Calculated properties

When orthorhombic SnCd2O4 is calculated with SevenNet-l3i5 (machine-learned potential), the volume of the unit cell (Z = 2) is 186.4 Å³.

We ran HSE06 hybrid DFT on SnCaO3 (space group R-3) and found that its conventional cell volume (hexagonal axes, Z = 6) is 402.6 Å³.

We ran GGA-PBEsol on NaZnVO4 (space group Cmcm) and found that its unit cell volume is 332.8 Å³, its number of atoms in the cell is 28 and its volume per atom is 11.89 Å³.

When Pt2Sc3Mg3 (space group P-62m) is calculated with HSE06 hybrid DFT, the cell volume V (Z = 1) is 163.9 Å³.

When PbAlMn (space group P4/nmm) is calculated with GGA-PBEsol, the unit cell volume (Z = 2) is 108.6 Å³.

We ran PET-OMAD-S+D3(BJ) (machine-learned potential) on ZnCd3Se4 (space group Cm) and found that its cell volume V is 412.3 Å³, its number of formula units Z is 2 and its volume per atom is 25.77 Å³.

When SnZr3S8 (space group Imm2) is calculated with r²SCAN+D3(BJ)-ATM, the volume of the conventional unit cell is 548.1 Å³, the number of formula units Z is 2 and the volume per atom is 22.84 Å³.

We ran r2SCAN meta-GGA on EuSnI4 (space group P2/c) and found that its unit-cell volume is 535.9 Å³, its number of formula units Z is 2 and its volume per atom is 44.66 Å³.

We ran GGA-PBEsol on Al3Sb2P (space group Cmc2_1) and found that its conventional cell volume (24 atoms) is 619.3 Å³.

We ran HSE06 hybrid DFT on Ge2BiGaTe5 (space group Cm) and found that its unit cell volume is 570.2 Å³ and its number of atoms in the cell is 18.

We ran PET-MAD-S 1.6 (machine-learned potential) on MgSrH4 (space group P4/mmm) and found that its conventional cell volume is 73.69 Å³ and its number of formula units Z is 1.

We ran r2SCAN meta-GGA on La6InGe2 (space group P-62m) and found that its volume of the conventional unit cell is 278.8 Å³, its number of formula units Z is 1 and its volume per atom is 30.98 Å³.

When Si2S3O (space group C2) is calculated with GGA-PBEsol, the cell volume V is 241.7 Å³ and the number of formula units Z is 2.

When AlFe2Si (space group P4/mmm) is calculated with DFT-LDA, the cell volume (Z = 1) is 42.09 Å³ and the volume per atom is 10.52 Å³.

When ordered Al2Se1.5S1.5 (space group P1) is calculated with PBE0, the cell volume is 237.6 Å³ and the number of atoms in the cell is 10.

When Fe3Co2Pt (space group P-3m1) is calculated with GGA-PBEsol, the unit cell volume (6 atoms) is 71.31 Å³.

We ran GGA-PBEsol on SnCu2Tl2S4 (space group Ibam) and found that its unit cell volume is 787.9 Å³ and its number of atoms in the cell is 36.

When GaB2N3 (space group P3m1) is calculated with HSE06 hybrid DFT, the conventional cell volume (6 atoms) is 45.46 Å³.

When CN (space group P-6m2) is calculated with MS-PBEl, the cell volume is 12.15 Å³, the number of formula units Z is 1 and the volume per atom is 6.075 Å³.

We ran GGA-PBEsol on ordered Ga0.625Al0.375N (space group Cm) and found that its unit cell volume is 352.8 Å³ and its number of atoms in the cell is 32.

We ran HSE06 hybrid DFT on CsCl-type InPd and found that its volume of the conventional unit cell (2 atoms) is 34.96 Å³.

When InBP2 (space group P3m1) is calculated with GGA-PBE, the unit cell volume (Z = 1) is 73.52 Å³ and the volume per atom is 18.38 Å³.

When Ba2Zn2Ge (space group C2/c) is calculated with GGA-PBEsol, the volume of the unit cell (Z = 4) is 545.9 Å³.

When Li3Pt3H2 (space group Cmmm) is calculated with GGA-PBEsol, the cell volume is 166.2 Å³ and the number of atoms in the cell is 16.